We ran DFT (r2SCAN) on Ca2ZrRuO6 [P21/c, no. 14] and found that its shear modulus is 76.4 GPa, its Young's modulus is 200 GPa, its Poisson ratio is 0.31, its density is 5.04 g/cm³, its hydrostatic bulk modulus is 175 GPa and its universal anisotropy index is 0.25.
We ran r2SCAN+U shifted to the HSE06 gap on Pb2Mn(BO3)2 [C2/m, no. 12] and found that its refractive index at 589 nm (at 15° from c) is 2.10, its refractive index at 589 nm (along b) is 2.21 and its refractive index at 589 nm (at 13° from a) is 2.28.
We ran r2SCAN with HSE06 band edges on the YPd3–GaN(000-1) interface (remark: this method failed its lab check) and found that its electron barrier is 1.37 eV and its hole barrier is 1.79 eV.
When SiO2(100) [P41212] on top of GaAs(110) is calculated with r2SCAN+rVV10, the shortest distance across is 1.83 Å.
We ran DFT (r2SCAN) on V4W5Mo2 [C2/m, no. 12] and found that its elastic constant (C11) is 390 GPa, its elastic constant (C12) is 189 GPa, its elastic constant (C13) is 221 GPa, its elastic constant (C22) is 393 GPa, its elastic constant (C23) is 213 GPa and its elastic constant (C33) is 375 GPa.
We ran r2SCAN+U on the (10-2) surface of Fe2B2O5 [P-1] (ending in O over O and Fe2B2O) and found that its outer atoms move out from slab middle (O) is -0.15 Å.
When BaAg2GeS4(001) surface [I222, no. 23] (thickness t = 8.0 Å) is calculated with DFT (LDA), the surface electron affinity is 4.04 eV.
When CmPS3 [P-1] is calculated with r2SCAN+rVV10, the volume is 24.5 Å³/atom.
When magnesium niobate (MgNb2O6) [P21/c, no. 14] is calculated with DFT (r2SCAN), the mean on site force constant (Mg) is 183 N/m, the mean on site force constant (Nb) is 492 N/m and the mean on site force constant (O) is 226 N/m.
We ran r2SCAN+U on Nd2NiO4 [I4/mmm] and found that its field gradient Vzz (Ni) is 11.3 ×10²¹ V/m², its field gradient's asymmetry (Ni) is 0.00, its quadrupole coupling size (Ni) is 44.4 MHz and its highest NQR line (Ni) is 22.2 MHz.
When Nb4NiC2 [Cmcm, no. 63] is calculated with DFT (r2SCAN), the absorption of a small sphere in water (400 to 700 nm) is 12 μm²/μm³ and the absorption of a small sphere in water (700 to 1350 nm) is 4.7 μm²/μm³.
We ran hybrid DFT (HSE06) on NaCoTiSe3 [P21/m, no. 11] and found that its computed least direct gap is 0.96 eV.